{"compound": "AlW7 intermetallic", "space_group": "P4/mmm", "method": "TPSS", "conventional cell volume (8 atoms) [Å³]": 124.5}
{"compound": "GeSi2", "space_group": "C2/m", "method": "r2SCAN", "conventional cell volume (Z = 4) [Å³]": 250.8}
{"compound": "LaTi2Al20", "space_group": "Fd-3m", "method": "LDA", "conventional cell volume (184 atoms) [Å³]": 3062}
{"compound": "SnSi3", "space_group": "P3m1", "method": "revPBE", "conventional cell volume (4 atoms) [Å³]": 97.02, "volume per atom [Å³]": 24.26}
{"compound": "potassium lithium indium fluoride (K2LiInF6)", "space_group": "Fm-3m", "method": "optPBE-vdW", "conventional cell volume (40 atoms) [Å³]": 578.9, "volume per atom [Å³]": 14.47}
{"compound": "Cu2GeSe3", "space_group": "P31m", "method": "LDA", "conventional cell volume (Z = 2) [Å³]": 251.6}
{"compound": "Co2Pt2IrAl intermetallic", "space_group": "P4mm", "method": "PBEsol", "conventional cell volume (Z = 1) [Å³]": 78.29, "volume per atom [Å³]": 13.05}
{"compound": "ilmenite-type MgGeO3", "method": "PET-OMat-S+D3(BJ) (machine-learned potential)", "conventional cell volume (hexagonal axes) [Å³]": 296.4, "number of atoms in the cell": 30}
{"compound": "MnCo2Tl3 intermetallic", "space_group": "P4/mmm", "method": "r2SCAN", "remark": "doubtful", "conventional cell volume [Å³]": 109.1, "number of atoms in the cell": 6}
{"compound": "mercury tin bismuth phosphide (HgSnBiP)", "space_group": "I212121", "method": "PET-OMat-S (machine-learned potential)", "conventional cell volume (Z = 4) [Å³]": 519.6}
{"compound": "Cs2Hg15Cd2 intermetallic", "space_group": "R-3m", "method": "r2SCAN", "conventional cell volume (hexagonal axes, Z = 3) [Å³]": 1694, "volume per atom [Å³]": 29.72}
{"compound": "BaLa2GeTe2", "space_group": "P-3m1", "method": "HSE06", "conventional cell volume (Z = 1) [Å³]": 215.4}
{"compound": "lanthanum silver antimonide (LaAgSb2)", "space_group": "P4/nmm", "method": "PBEsol", "conventional cell volume (8 atoms) [Å³]": 204.1}
{"compound": "CuGeSbTe", "space_group": "R3m", "method": "r²SCAN+rVV10", "conventional cell volume (hexagonal axes) [Å³]": 321.4, "number of atoms in the cell": 12}
{"compound": "CoPd5Pb4Se2S2", "space_group": "P-1", "method": "r2SCAN", "conventional cell volume (Z = 1) [Å³]": 293.6}
{"compound": "Ni4CBi2", "space_group": "I4/mmm", "method": "r2SCAN", "conventional cell volume [Å³]": 208.7, "number of formula units Z": 2, "volume per atom [Å³]": 14.91}
{"compound": "H2MgO2", "space_group": "Cm", "method": "MACE-MPA-0 (machine-learned potential)", "conventional cell volume [Å³]": 161.3, "number of formula units Z": 4}
{"compound": "Ga4Ge2SeS", "space_group": "I-4", "method": "AM05", "conventional cell volume [Å³]": 366.2, "number of formula units Z": 2, "volume per atom [Å³]": 22.89}
{"compound": "indium gallium aluminum sulfide (In2GaAlS6)", "space_group": "R3", "method": "MACE-MPA-0 (machine-learned potential)", "conventional cell volume (hexagonal axes) [Å³]": 611.3, "number of atoms in the cell": 30}
{"compound": "indium gallium aluminum arsenide (In3Ga2Al2As7)", "space_group": "R3m", "method": "PBEsol", "conventional cell volume (hexagonal axes, Z = 3) [Å³]": 1050, "volume per atom [Å³]": 25.00}
{"compound": "sodium indium telluride (NaInTe2)", "space_group": "Ibam", "method": "HSE06", "conventional cell volume (Z = 4) [Å³]": 513.8, "volume per atom [Å³]": 32.11}
{"compound": "SnGe3CSi7", "space_group": "Cm", "method": "PBEsol", "conventional cell volume (24 atoms) [Å³]": 472.0}
{"compound": "HgAs2S4", "space_group": "C2", "method": "r2SCAN", "conventional cell volume (Z = 2) [Å³]": 364.3}
{"compound": "CdSb2O6", "space_group": "P-31m", "method": "r2SCAN", "conventional cell volume (Z = 1) [Å³]": 115.6, "volume per atom [Å³]": 12.85}
{"compound": "Mo4Au intermetallic", "space_group": "Fmmm", "method": "PET-OMat-S (machine-learned potential)", "conventional cell volume [Å³]": 323.1, "number of atoms in the cell": 20}
{"compound": "HfZrAsP", "space_group": "P-6m2", "method": "r2SCAN", "conventional cell volume [Å³]": 152.7, "number of formula units Z": 2}
{"compound": "TiTaFeIr intermetallic", "space_group": "F-43m", "method": "r2SCAN", "conventional cell volume [Å³]": 238.3, "number of formula units Z": 4, "volume per atom [Å³]": 14.89}
{"compound": "lutetium tantalum molybdenum carbide (Lu2TaMoC4)", "space_group": "R-3m", "method": "r2SCAN", "conventional cell volume (hexagonal axes, Z = 3) [Å³]": 291.4}
{"compound": "Ge2Ga2S5", "space_group": "P-3m1", "method": "LDA", "conventional cell volume (Z = 1) [Å³]": 163.6, "volume per atom [Å³]": 18.17}
{"compound": "tungsten rhenium boride (WReB4)", "space_group": "Pmma", "method": "r2SCAN", "conventional cell volume [Å³]": 111.4, "number of atoms in the cell": 12, "volume per atom [Å³]": 9.280}
{"compound": "ZrS2", "space_group": "Pbca", "method": "BEEF-vdW", "conventional cell volume (24 atoms) [Å³]": 488.2}
{"compound": "CaMgAu4In2 intermetallic", "space_group": "C2/m", "method": "r2SCAN", "conventional cell volume [Å³]": 325.8, "number of atoms in the cell": 16}